Computed values

Within r²SCAN+U, CuF5In (C2/c) is found to have a unit-cell volume of 373.5 Å³ and a number of atoms in the cell of 28.